Computed values

We ran r2SCAN on SrCu$_{16}$Fe$_7$Sn$_8$Se$_{32}$ (I$\bar{4}$2m, #121) and found that its D$_{calc}$ is 5.50 g/cm³, its energy relative to competing phases is 46 meV/atom, its cohesive energy per atom is 3.58 eV per atom and its DOS at the Fermi level is 0.00 per eV per atom.

We ran r2SCAN on PdNbO$_4$ (P2$_1$/c, #14) and found that its D$_{calc}$ is 6.27 g/cm³, its energy relative to competing phases is 47 meV/atom, its cohesive energy per atom is 5.50 eV per atom and its DOS at the Fermi level is 0.18 per eV per atom.

When Ga$_{0.79}$Si$_{0.21}$O$_{1.6}$ glass is calculated with r²SCAN+rVV10 (remark: a learned potential made the glass), the material density is 4.42 g/cm³.

We ran r2SCAN on ordered In$_{0.5}$Ga$_{0.5}$F$_2$ (C2/m, #12) and found that its D$_{calc}$ is 4.97 g/cm³.

We ran r²SCAN+rVV10 on ErNi2P2 (No. 139) and found that its D$_{calc}$ is 8.51 g/cm³, its energy relative to competing phases is -12 meV/atom and its DOS at the Fermi level is 0.28 per eV per atom.

When amorphous Sn54Ga30In16 oxide is calculated with r²SCAN+rVV10 (remark: a learned potential made the glass), the material density is 6.335 g/cm³, the Young's modulus of elasticity is 127.079 GPa, the average number of nearest neighbors per cation is 5.547, the average bond length is 2.043 Å and the formation energy is -1.819 eV per atom.

When SrCuTiS$_3$ (Cmcm, #63) is calculated with r2SCAN, the D$_{calc}$ is 4.26 g/cm³, the energy relative to competing phases is 49 meV/atom and the cohesive energy per atom is 4.77 eV per atom.

When (NH$_4$)$_4$P$_4$S$_8$·2H$_2$O (Pbam, #55) is calculated with r²SCAN+rVV10, the D$_{calc}$ is 1.65 g/cm³.

When Mn$_2$FeN$_2$ (I4/mmm, #139) is calculated with r2SCAN, the D$_{calc}$ is 6.25 g/cm³, the cohesive energy per atom is 4.60 eV per atom and the DOS at the Fermi level is 0.26 per eV per atom.

When Ge$_5$OSe$_4$ (C2, #5) is calculated with r²SCAN+rVV10, the D$_{calc}$ is 5.16 g/cm³, the energy relative to competing phases is 59 meV/atom and the cohesive energy per atom is 3.82 eV per atom.

We ran r²SCAN+rVV10 on CrZr$_3$Se$_8$ (R$\bar{3}$m, #166) and found that its D$_{calc}$ is 5.31 g/cm³, its energy relative to competing phases is 72 meV/atom, its cohesive energy per atom is 4.90 eV per atom and its DOS at the Fermi level is 0.37 per eV per atom.

We ran r2SCAN on glassy Co$_{0.73}$Nb$_{0.14}$Fe$_{0.13}$ (remark: a learned potential made the glass) and found that its material density is 8.73 g/cm³.

We ran r2SCAN on BaMg$_2$Bi$_2$ (Pnma, #62) and found that its D$_{calc}$ is 5.95 g/cm³, its energy relative to competing phases is 47 meV/atom and its cohesive energy per atom is 2.76 eV per atom. In experiments on BaMg2Bi2 (Al2CaSi2 type, P-3m1), the density is 5.95 g/cm³ (X-ray density).

We ran r2SCAN on antiperovskite Sc3InN (Pm-3m) (-2.4% uniaxial strain along [110]) and found that its D$_{calc}$ is 5.029 g/cm³, its avg. NN distance r$_{NN}$ is 2.386 Å, its shortest Sc–neighbor distance in the first coordination shell is 2.206 Å, its maximum first-shell Sc–neighbour separation r$_{max}$ is 2.238 Å and its mean strain normal to the load axis is 0.461 %.

We ran r2SCAN on Rh$_2$FeAl (Fm$\bar{3}$m, #225) and found that its D$_{calc}$ is 8.99 g/cm³, its energy relative to competing phases is -10 meV/atom, its cohesive energy per atom is 5.51 eV per atom and its DOS at the Fermi level is 0.95 per eV per atom.

We ran r2SCAN on V$_3$Te (Pm$\bar{3}$n, #223) and found that its D$_{calc}$ is 7.89 g/cm³, its energy relative to competing phases is 161 meV/atom and its DOS at the Fermi level is 0.62 per eV per atom.

We ran r2SCAN on Ba2S3 (Cmc21) and found that its D$_{calc}$ is 4.114 g/cm³, its avg. NN distance r$_{NN}$ is 2.733 Å, its a-axis length is 8.247 Å, its b is 8.935 Å, its cell length c is 8.126 Å and its mean S NN distance is 2.502 Å. When Ba2S3 (I41md) is measured, the density is 4.13 g/cm³ (single crystal, X-ray density, X-ray diffraction).

We ran r2SCAN on MnCo$_7$ (Fm$\bar{3}$m, #225) and found that its D$_{calc}$ is 8.70 g/cm³, its cohesive energy per atom is 4.51 eV per atom and its DOS at the Fermi level is 0.69 per eV per atom.

When Pr$_3$Sn (Pm$\bar{3}$m, #221) is calculated with r2SCAN, the D$_{calc}$ is 7.23 g/cm³, the energy relative to competing phases is 26 meV/atom and the DOS at the Fermi level is 1.24 per eV per atom.

We ran r2SCAN on ZrTaN (P4/nmm) and found that its D$_{calc}$ is 11.14 g/cm³, its energy relative to competing phases is 13 meV/atom, its cohesive energy per atom is 7.44 eV per atom and its DOS at the Fermi level is 0.59 per eV per atom.

We ran r²SCAN+U+rVV10 on CoSn2O6 (P21212) and found that its D$_{calc}$ is 6.52 g/cm³ and its energy relative to competing phases is 69 meV/atom.

When Be$_3$Sb$_2$P$_4$ (P2$_1$/m, #11) is calculated with r²SCAN+rVV10, the D$_{calc}$ is 3.81 g/cm³, the energy relative to competing phases is 61 meV/atom and the cohesive energy per atom is 3.72 eV per atom.

We ran rev-vdW-DF2 on PdAs$_2$Te$_2$ (R$\bar{3}$m, #166) and found that its D$_{calc}$ is 7.21 g/cm³, its energy relative to competing phases is 32 meV/atom and its DOS at the Fermi level is 0.42 per eV per atom.

When CuZnV$_2$O$_6$ (P1, #1) is calculated with r²SCAN+U, the D$_{calc}$ is 5.35 g/cm³ and the energy relative to competing phases is 34 meV/atom.